We ran r2SCAN+rVV10 on orthorhombic FeOCl [Pmmn] and found that its cell volume (6 atoms) is 96.90 Å³.